Germanium-site gallium (Ga_Ge) in orthorhombic Al2GeO4F2 (space group #62) was studied in r2SCAN with HSE06 band edges (remark: further charges may be stable), where its zero-phonon line for electron capture in charge state 0 equals 4.15 eV, its reorganization energy for electron capture by the q = 0 defect equals 1.58 eV, its mean energy of the phonons coupled to electron capture by a center of charge 0 equals 65 meV, its Huang–Rhys factor (lower bound) for electron capture in the 0 charge state equals 24.3, its classical barrier for electron capture by multiphonon emission at a center of charge 0 equals 1.04 eV and its free-to-bound emission peak (radiative electron capture, initial q = 0) equals 2.57 eV.

Within r2SCAN+rVV10, hexagonal SrNiO3 (space group P63/mmc) (+3% uniaxial strain along [1-100]) (remark: doubtful) is found to have a hole eff. mass (directional harmonic avg.) of 3.867 m0.

Within HSE06, Cs3KAu4 (space group Pmmm) is found to have a calculated band gap of 0.6 eV.

tetragonal Fe2BaAsP (space group #107) was studied in r²SCAN, where its average Bader volume per Ba atom equals 26.0 Å³, its average Bader volume per Fe atom equals 12.8 Å³, its average Bader volume per As atom equals 26.3 Å³ and its average Bader volume per P atom equals 24.2 Å³.

Sulfur-site nitrogen (N_S) in monoclinic AsS2 (space group #4) (site 2a at 0.32 0.51 0.98, in the growth that favours it most) was studied in r2SCAN+rVV10 with HSE06 band edges, where its charge-state +1 formation energy (EF at the VB maximum) equals 3.61 eV, its charge-state 0 formation energy (EF at the VB maximum) equals 3.21 eV and its charge-state -1 formation energy (EF at the VB maximum) equals 4.08 eV.

Within r2SCAN+SOC, stannite HgCu2GeS4 (space group #121) (remark: The undoped crystal's own electrons and holes change the coefficient by 10 μV/K or more up to 10¹⁹ per cm³ at 600 K and up to 10²⁰ at 900 K, and the second set's often at heavier doping and lower temperature too. Those values, of which some even have their sign reversed, hang on the gap, and on giving electrons and holes the same relaxation time. r2SCAN usually makes a gap too narrow. HSE06 gives these bands a gap of 1.09 eV) is found to have an intrinsic σ/τ at 300 K of 0.0051 ×10¹⁸ per Ω m s, an intrinsic σ/τ at 600 K of 0.25 ×10¹⁸ per Ω m s and an intrinsic σ/τ at 900 K of 1.1 ×10¹⁸ per Ω m s.

an AlSn/SiO2 stack was studied in r2SCAN with HSE06 band edges (remark: a learned potential made the glass; doubtful), where its hole Schottky barrier equals 5.001 eV.

Within r²SCAN, Ti substituting for Mo (site 1 of 2) in NbMo5Ir2 (space group P-4m2) (1 in 20) is found to have a density of states within about 0.4 eV of the Fermi energy of 0.954 states/eV per atom.

Within r2SCAN+rVV10, monoclinic Be2HgTe3 (space group #9) is found to have a hydrogenic donor ionization energy ED of 44.2 meV, a donor Bohr radius of 13.5 angstrom and a static permittivity εs in the screened Coulomb potential of a point charge of 11.9.

Free carriers (electrons) in tetragonal TiCa2O4 (space group #139) was studied in HSE06+SOC, where its thermoelectric power at 900 K and a carrier density of 1e+18 cm⁻³ equals -636 μV/K, its thermoelectric power at 900 K and a carrier density of 1e+19 cm⁻³ equals -438 μV/K, its thermoelectric power at 900 K and a carrier density of 1e+20 cm⁻³ equals -240 μV/K and its thermoelectric power at 900 K and a carrier density of 1e+21 cm⁻³ equals -62 μV/K.

Within r²SCAN, a neutral cadmium vacancy defect (Vac_Cd) (site 3 of 4) in triclinic Zn2Cd4S3Te3 (space group #1) (24-atom cell, from the pure elements) is found to have a formation energy E_f of 3.1 eV.

Ga3AlPAs3 (space group Amm2) was studied in HSE06, where its calculated band gap equals 1.7 eV.